GGA-PBEsol predicts that orthorhombic InS (space group Pnnm) has a total spin moment per formula unit of 0.00 μB.

r²SCAN+U gives KNa2PuBr6 (space group R3) a total spin moment per formula unit of 5.0 μB.

r²SCAN predicts that Co3V2O10 (space group R-3m) (remark: the magnetic order is undecided) has a total spin moment per formula unit of 1.00 μB.

r²SCAN+rVV10 predicts that LaScOSe2 (space group Pnma) has a total spin moment per formula unit of 0.00 μB.

r²SCAN+rVV10 predicts that KBi (space group P4/mmm) has a total spin moment per formula unit of 0.00 μB.

HSE12 predicts that MnAg5Al (space group P4/mmm) has a total spin moment per formula unit of 0.00 μB.

GGA-PBEsol gives Mn2Co5Ni (space group P4/mmm) (remark: doubtful; another spin order may be lower) a total spin moment per formula unit of 2.82 μB.

r²SCAN+U+rVV10 gives CsMg2Cl5 (space group P-62m) a total spin moment per formula unit of 0.00 μB.